Calculated properties

Bi3Cr2 (space group Immm, orthorhombic) by r2SCAN+rVV10 → net magnetic moment 0.00 μB/atom
Br4InRb3 (space group I4/mmm, tetragonal) by HSE06 → calculated least direct gap 3.33 eV, calculated band gap with spin-orbit coupling 3.22 eV